Calculated properties

RbHgBr3 in No. 12
functional: PET-OMat-S (machine-learned potential)
unit cell volume: 812.1 Å³
number of atoms in the cell: 20

HfTi3C2N2 in No. 123
functional: r2SCAN
unit cell volume: 83.56 Å³
number of formula units Z: 1

CrVS4 in No. 187
functional: vdW-DF-C09
unit cell volume (Z = 1): 95.59 Å³
volume per atom: 15.93 Å³

Ca2SnI6 in No. 148
functional: r²SCAN+rVV10
unit cell volume (hexagonal axes, 27 atoms): 1093 Å³

Mo3Pt in No. 10
functional: BEEF-vdW
unit cell volume (4 atoms): 63.47 Å³

Hf2N in P42/mnm
functional: r2SCAN
unit cell volume (6 atoms): 91.98 Å³

Ag2HfSeO6 in No. 225
functional: PET-OMat-S+D3(BJ) (machine-learned potential)
unit cell volume (40 atoms): 463.3 Å³

AgCuZnSiSe4 in No. 82
functional: HSE06
unit cell volume: 367.0 Å³
number of atoms in the cell: 16
volume per atom: 22.94 Å³

V2Al3 in No. 12
functional: PET-OMAD-S (machine-learned potential)
unit cell volume (Z = 2): 142.4 Å³

Tl3TaS4 in I-43m
functional: SOGGA11
unit cell volume: 660.5 Å³
number of atoms in the cell: 16

Sc2BiAs in No. 166
functional: r²SCAN+rVV10
unit cell volume (hexagonal axes, Z = 3): 280.0 Å³

CuAl4 in No. 12
functional: PBE
unit cell volume: 154.3 Å³
number of atoms in the cell: 10